{"formula": "CrVO4-type InPO4", "sg": "Cmcm", "case": "Mg incorporated on the In sublattice (MgIn)", "xc": "r2SCAN with HSE06 band edges", "remark": "further charges may be stable", "number of unpaired spins in charge state 0": 1, "number of unpaired spins in charge state -1": 0.00}
{"formula": "TmRbO2", "sg": "R-3m", "case": "vacancy on the O sublattice (VO)", "xc": "r2SCAN with HSE06 band edges", "remark": "further charges may be stable", "number of unpaired spins in charge state +2": 0.00, "number of unpaired spins in charge state +1": 1, "number of unpaired spins in charge state 0": 0.00}
{"formula": "K3BAs2", "sg": "C2/c", "case": "Se incorporated on the As sublattice (SeAs)", "xc": "r2SCAN+rVV10 with HSE06 band edges", "remark": "further charges may be stable", "number of unpaired spins in charge state +1": 0.00, "number of unpaired spins in charge state 0": 1}
{"formula": "BaZn3V2O8(OH)2", "sg": "R-3m", "case": "Mn on Zn's site", "xc": "r2SCAN with HSE06 band edges", "remark": "further charges may be stable; By its imaginary polar vibration the perfect crystal would distort at 0 K, and these numbers are for the undistorted form", "number of unpaired spins in charge state +2": 3, "number of unpaired spins in charge state +1": 4, "number of unpaired spins in charge state 0": 5}
{"formula": "SnTi3O8", "sg": "Immm", "case": "vacancy on the Ti sublattice (VTi), Wyckoff site 2a, x = 0, y = 0, z = 0", "xc": "r2SCAN with HSE06 band edges", "remark": "further charges may be stable; By its imaginary polar vibration the perfect crystal would distort at 0 K, and these numbers are for the undistorted form", "number of unpaired spins in charge state +1": 1, "number of unpaired spins in charge state -4": 0.00}
{"formula": "Sr6CaHfB6O18", "sg": "R-3", "case": "La incorporated on the Ca sublattice (LaCa)", "xc": "r2SCAN with HSE06 band edges", "remark": "further charges may be stable", "number of unpaired spins in charge state +1": 0.00, "number of unpaired spins in charge state 0": 1}
{"formula": "BaGa4O7", "sg": "Pmn21", "case": "Ni on Ga's site, site 4b at 0.25 0.19 0.48", "xc": "r2SCAN with HSE06 band edges", "number of unpaired spins in charge state +3": 0.00, "number of unpaired spins in charge state 0": 3, "number of unpaired spins in charge state -1": 2}
{"formula": "InAlP2", "sg": "I-42d", "case": "In vacancy", "xc": "r2SCAN with HSE06 band edges", "remark": "further charges may be stable", "number of unpaired spins in charge state +3": 0.00, "number of unpaired spins in charge state +1": 0.00, "number of unpaired spins in charge state -1": 2, "number of unpaired spins in charge state -2": 1, "number of unpaired spins in charge state -3": 0.00}
{"formula": "KSb", "sg": "P21/c", "case": "Se on Sb's site, site 4e at 0.32 0.6 0.29", "xc": "r2SCAN+rVV10 with HSE06 band edges", "number of unpaired spins in charge state +1": 0.00, "number of unpaired spins in charge state 0": 1, "number of unpaired spins in charge state -1": 0.00}
{"formula": "Zn3BeS4", "sg": "I-42m", "case": "interstitial Zn", "xc": "r2SCAN with HSE06 band edges", "remark": "further charges may be stable", "number of unpaired spins in charge state +2": 0.00, "number of unpaired spins in charge state +1": 1, "number of unpaired spins in charge state 0": 0.00, "number of unpaired spins in charge state -2": 0.00}
{"formula": "Hf3O3N2", "sg": "Cmcm", "case": "S incorporated on the N sublattice (SN)", "xc": "r2SCAN with HSE06 band edges", "number of unpaired spins in charge state +1": 0.00, "number of unpaired spins in charge state -1": 0.00, "number of unpaired spins in charge state -2": 1}
{"formula": "SnAlSbO6", "sg": "P-31c", "case": "Sn on the Sb site (SnSb)", "xc": "r2SCAN with HSE06 band edges", "remark": "further charges may be stable", "number of unpaired spins in charge state 0": 1, "number of unpaired spins in charge state -1": 0.00}